DFT results

| crystal | symmetry | functional | enthalpy of formation [eV atom⁻¹] |
|---|---|---|---|
| Mn₃PtBe | P2₁2₁2₁ | DFT (r2SCAN) | -0.40 |